Calculated properties

- Au2HfAl [Fm-3m, cubic]: r²SCAN energy above hull 49 meV/atom, cohesive energy 4.72 eV/atom, states at Fermi level 0.26 per eV per atom, unenhanced Sommerfeld coefficient 2.44 mJ/(mol K²), density 14.02 g/cm³, formation energy with spin-orbit coupling -0.551 eV/atom
- La6GeS4 [Cmcm, orthorhombic]: r²SCAN+rVV10 energy above hull 36 meV/atom, cohesive energy 5.76 eV/atom, states at Fermi level 0.66 per eV per atom, unenhanced Sommerfeld coefficient 17.1 mJ/(mol K²), density 5.71 g/cm³
- CoInF6 [P-1, triclinic]: r²SCAN+U vibrational entropy (50 K) 16.8 J/(mol K), vibrational entropy (100 K) 56.0 J/(mol K), vibrational entropy (200 K) 135.2 J/(mol K), vibrational entropy (298 K) 197.6 J/(mol K), vibrational entropy (600 K) 324.0 J/(mol K), vibrational entropy (1000 K) 423.2 J/(mol K)
- Zr2Rh3Sn2 [R3m]: r²SCAN energy above hull 0.0 meV/atom, cohesive energy 5.76 eV/atom, states at Fermi level 0.51 per eV per atom, unenhanced Sommerfeld coefficient 8.47 mJ/(mol K²), density 9.25 g/cm³, formation energy with spin-orbit coupling -0.864 eV/atom
- α-quartz silicon dioxide (SiO2) [P3_221, trigonal]: GGA-PBEsol lowest optical phonon at the zone centre (negative if imaginary) 121.4 cm⁻¹, mean linear thermal expansion coefficient at 300 K 14.11 10⁻⁶/K, thermal expansion coefficient across the c axis at 300 K 15.47 10⁻⁶/K, thermal expansion coefficient along the c axis at 300 K 11.39 10⁻⁶/K, mean Grüneisen parameter at 300 K 0.665, heat capacity at constant pressure at 300 K 45.60 J/(mol K) [experiment: linear thermal expansion coefficient = 14.6 10⁻⁶/K (low quartz, polycrystal, 273 to 683 K), linear thermal expansion coefficient = 14 10⁻⁶/K (low quartz, in the basal plane), linear thermal expansion coefficient = 14 10⁻⁶/K (low quartz, along c, 273 to 833 K), Grüneisen parameter = 0.71 (quartz, 298 K), heat capacity = 44.43 J/(mol K) (alpha, 298 K)]
- amorphous Si88H12 at 2.258 g/cm³: r²SCAN+rVV10 (remark: a learned potential made the glass) vibrational entropy at 300 K 2.29 k_B per atom, zero-point energy 76.5 meV/atom
- IrRhZnGa [F-43m, cubic]: PBEsol+DMFT electronic heat capacity coefficient γ 2.476 mJ/(mol K²)
- Ba2Ni4Ga3Si [P-4m2, tetragonal]: r²SCAN energy above hull 156 meV/atom, cohesive energy 3.91 eV/atom, states at Fermi level 0.62 per eV per atom, unenhanced Sommerfeld coefficient 14.5 mJ/(mol K²), density 6.23 g/cm³
- LaNi9In2 (100) [P4/mbm, tetragonal], 4.1 Å film: PBEsol+DMFT electronic heat capacity coefficient γ 121.8 mJ/(mol K²)
- Sr2Pd2Cu15 [R-3m]: r²SCAN energy above hull 44 meV/atom, cohesive energy 3.78 eV/atom, states at Fermi level 0.31 per eV per atom, unenhanced Sommerfeld coefficient 14.1 mJ/(mol K²), density 8.17 g/cm³
- Sc6ON5 [C2/m]: r²SCAN energy above hull 0.0 meV/atom, cohesive energy 6.66 eV/atom, states at Fermi level 0.13 per eV per atom, unenhanced Sommerfeld coefficient 3.8 mJ/(mol K²), density 4.37 g/cm³
- CrNi6Sb [P4/mmm, tetragonal]: r²SCAN energy above hull 36 meV/atom, cohesive energy 4.27 eV/atom, states at Fermi level 0.84 per eV per atom, unenhanced Sommerfeld coefficient 15.84 mJ/(mol K²), density 9.27 g/cm³, formation energy with spin-orbit coupling -0.026 eV/atom